DFT results

crystal, space group, system, functional, result
La3CeO6, R-3, -, r2SCAN+U shifted to the HSE06 gap, refractive index extrapolated to infinite wavelength 1.93; clamped-ion dielectric permittivity ε(∞) 3.73; optical constant n at 589 nm 1.97; double refraction at long wavelengths 0.000; refractive-index anisotropy at 589 nm 0.003; optical absorption edge at 1 μm⁻¹ (direct transitions only) 3.01 eV
InZnCsCl4, No. 11, -, r2SCAN+rVV10, distance to the convex hull 3 meV/atom; E_coh per atom 3.10 eV atom⁻¹; ρ_calc 3.65 g/cm^3
M'-YTaO4, P2/c, -1.5% biaxial strain in the (010) plane, HSE06+BSE, ground-state direct-exciton binding energy 1.093 eV; lowest optically allowed excitonic transition energy 5.490 eV; BSE refractive index at 589 nm 2.187
In3Ga2Al2P7, I-4m2, -, PET-MAD-S 1.6+D3(BJ) (machine-learned potential), V/N 22.2 Å³/atom
AgSbS, No. 12, at 6 GPa, r2SCAN, lowest zone-centre optic mode frequency (negative when imaginary) 42.50 cm^-1
VBaF6, No. 166, -, revTPSS, maximum local spin moment 0.961 μ_B
In2La, No. 191, -, r2SCAN, La-site Vzz -2.34 ×10²¹ V/m²; asymmetry parameter η of the La EFG tensor 0.00; magnitude of e²qQ/h at the La site 11.7 MHz; highest La NQR frequency 2.50 MHz; In-site Vzz 3.79 ×10²¹ V/m²; asymmetry parameter η of the In EFG tensor 0.00
PbCdC2O6, No. 148, -, r2SCAN, CBM effective mass 0.64 m0
TaMoN, P4/nmm, holes, HSE06 + spin-orbit coupling, "Seebeck coefficient (1e+18 cm⁻³ doping, 600 K) 5 uV/K; Seebeck coefficient (1e+19 cm⁻³ doping, 600 K) 5 uV/K; Seebeck coefficient (1e+20 cm⁻³ doping, 600 K) 5 uV/K; Seebeck coefficient (1e+21 cm⁻³ doping, 600 K) 2 uV/K"
LaTa3O9, Pnma, "N on O's site, site 8d at 0.03 0.03 0.16", HSE06, ε(3+/2+) − Ev 0.92 eV; Ec − ε(3+/2+) 3.37 eV
CoV2O10P2, No. 14, -, r2SCAN+U, highest phonon frequency ω_max 1218 cm^-1; maximum longitudinal phonon frequency at the Gamma point 1218 cm^-1; phonon band centre 481 cm^-1; Debye temperature θD from the average phonon frequency 923 K; maximum phonon gap 149 cm^-1; vibrational zero-point energy 89.5 meV/atom
In3O2F5, No. 62, at 600 K, r2SCAN, lattice thermal conductivity along the a axis 2.4 W/m·K; lattice thermal conductivity along [010] 1.6 W/m·K; lattice thermal conductivity κl in the c direction 1.8 W/m·K